Formula & Symmetry & Case & Method & Remark & Result \\
\hline
PtSi₃As₂ & #1 & valence-band holes & HSE06 + spin-orbit coupling & - & peak thermoelectric power factor per relaxation time at 300 K 14 ×10¹⁰ W/(m K² s); peak thermoelectric power factor per relaxation time at 600 K 35 ×10¹⁰ W/(m K² s); peak thermoelectric power factor per relaxation time at 900 K 54 ×10¹⁰ W/(m K² s) \\
orthorhombic ZnGeN2 & Pna21 & electrons & r²SCAN + spin-orbit coupling & - & peak thermoelectric power factor per relaxation time at 300 K 1.8 ×10¹⁰ W/(m K² s); peak thermoelectric power factor per relaxation time at 600 K 5.0 ×10¹⁰ W/(m K² s); peak thermoelectric power factor per relaxation time at 900 K 8.9 ×10¹⁰ W/(m K² s) \\
Ag₂Mg₂TeO₆ & #12 & n-type conduction & r²SCAN + spin-orbit coupling & - & peak thermoelectric power factor per relaxation time at 300 K 3.1 ×10¹⁰ W/(m K² s); peak thermoelectric power factor per relaxation time at 600 K 8.6 ×10¹⁰ W/(m K² s); peak thermoelectric power factor per relaxation time at 900 K 15 ×10¹⁰ W/(m K² s) \\
BaBiVO₅ & #2 & valence-band holes & HSE06 + spin-orbit coupling & - & peak thermoelectric power factor per relaxation time at 300 K 7.1 ×10¹⁰ W/(m K² s); peak thermoelectric power factor per relaxation time at 600 K 15 ×10¹⁰ W/(m K² s); peak thermoelectric power factor per relaxation time at 900 K 18 ×10¹⁰ W/(m K² s) \\
triberyllium dinitride (Be₃N₂) & #206 & valence-band holes & r²SCAN + spin-orbit coupling & - & peak thermoelectric power factor per relaxation time at 300 K 23 ×10¹⁰ W/(m K² s); peak thermoelectric power factor per relaxation time at 600 K 59 ×10¹⁰ W/(m K² s); peak thermoelectric power factor per relaxation time at 900 K 89 ×10¹⁰ W/(m K² s) \\
CuInGeSe4 & I-4 & electrons & r²SCAN + spin-orbit coupling & - & peak τ-scaled power factor σS²/τ at 300 K under the constraint abs(S) ≥ 100 μV K⁻¹ 1.6 ×10¹⁰ W/(m K² s); peak τ-scaled power factor σS²/τ at 600 K under the constraint abs(S) ≥ 100 μV K⁻¹ 7.3 ×10¹⁰ W/(m K² s) \\
YScN2 & P4/mmm & holes & r²SCAN + spin-orbit coupling & The undoped crystal's own electrons and holes change the coefficient by 10 μV/K or more up to 10¹⁹ per cm³ at 600 K and up to 10¹⁹ at 900 K, and the second set's often at heavier doping and lower temperature too. Those values, of which some even have their sign reversed, hang on the gap, and on giving electrons and holes the same relaxation time. r2SCAN usually makes a gap too narrow. HSE06 gives these bands a gap of 0.97 eV & peak thermoelectric power factor per relaxation time at 300 K 10 ×10¹⁰ W/(m K² s); peak thermoelectric power factor per relaxation time at 600 K 36 ×10¹⁰ W/(m K² s); peak thermoelectric power factor per relaxation time at 900 K 79 ×10¹⁰ W/(m K² s) \\
HgCdS₂ & #33 & n-type conduction & HSE06 + spin-orbit coupling & - & peak thermoelectric power factor per relaxation time at 300 K 1.4 ×10¹⁰ W/(m K² s); peak thermoelectric power factor per relaxation time at 600 K 3.8 ×10¹⁰ W/(m K² s); peak thermoelectric power factor per relaxation time at 900 K 6.9 ×10¹⁰ W/(m K² s) \\
Sr₂TeS & #166 & n-type conduction & HSE06 + spin-orbit coupling & - & peak thermoelectric power factor per relaxation time at 300 K 10 ×10¹⁰ W/(m K² s); peak thermoelectric power factor per relaxation time at 600 K 28 ×10¹⁰ W/(m K² s); peak thermoelectric power factor per relaxation time at 900 K 50 ×10¹⁰ W/(m K² s) \\
lanthanum polyphosphate (LaP₃O₉) & #20 & valence-band holes & HSE06 + spin-orbit coupling & - & peak thermoelectric power factor per relaxation time at 300 K 15 ×10¹⁰ W/(m K² s); peak thermoelectric power factor per relaxation time at 600 K 20 ×10¹⁰ W/(m K² s); peak thermoelectric power factor per relaxation time at 900 K 19 ×10¹⁰ W/(m K² s) \\
Al4C2SeS & I-4 & electrons & r²SCAN + spin-orbit coupling & - & peak τ-scaled power factor σS²/τ at 300 K under the constraint abs(S) ≥ 100 μV K⁻¹ 2.5 ×10¹⁰ W/(m K² s); peak τ-scaled power factor σS²/τ at 600 K under the constraint abs(S) ≥ 100 μV K⁻¹ 11 ×10¹⁰ W/(m K² s); peak τ-scaled power factor σS²/τ at 900 K under the constraint abs(S) ≥ 100 μV K⁻¹ 23 ×10¹⁰ W/(m K² s) \\
MgPdF₆ & #148 & valence-band holes & r²SCAN + spin-orbit coupling & The holes are so heavy that they may hop rather than move in bands, which the calculation assumes & peak thermoelectric power factor per relaxation time at 300 K 17 ×10¹⁰ W/(m K² s); peak thermoelectric power factor per relaxation time at 600 K 18 ×10¹⁰ W/(m K² s); peak thermoelectric power factor per relaxation time at 900 K 17 ×10¹⁰ W/(m K² s) \\
strontium zirconium trioxide (SrZrO₃) & #63 & n-type conduction & HSE06 + spin-orbit coupling & - & peak τ-scaled power factor σS²/τ at 300 K under the constraint abs(S) ≥ 100 μV K⁻¹ 5.3 ×10¹⁰ W/(m K² s); peak τ-scaled power factor σS²/τ at 600 K under the constraint abs(S) ≥ 100 μV K⁻¹ 29 ×10¹⁰ W/(m K² s) \\
ZrGe2O6 & C2/c & electrons & HSE06 + spin-orbit coupling & - & peak thermoelectric power factor per relaxation time at 300 K 6.5 ×10¹⁰ W/(m K² s); peak thermoelectric power factor per relaxation time at 600 K 18 ×10¹⁰ W/(m K² s); peak thermoelectric power factor per relaxation time at 900 K 26 ×10¹⁰ W/(m K² s) \\
SrNb2O6 & Pbam & electrons & HSE06 + spin-orbit coupling & - & peak thermoelectric power factor per relaxation time at 300 K 5.7 ×10¹⁰ W/(m K² s); peak thermoelectric power factor per relaxation time at 600 K 16 ×10¹⁰ W/(m K² s); peak thermoelectric power factor per relaxation time at 900 K 24 ×10¹⁰ W/(m K² s) \\
BaSr(SeO₄)₂ & #148 & n-type conduction & HSE06 + spin-orbit coupling & - & peak thermoelectric power factor per relaxation time at 300 K 3.0 ×10¹⁰ W/(m K² s); peak thermoelectric power factor per relaxation time at 600 K 8.1 ×10¹⁰ W/(m K² s); peak thermoelectric power factor per relaxation time at 900 K 14 ×10¹⁰ W/(m K² s) \\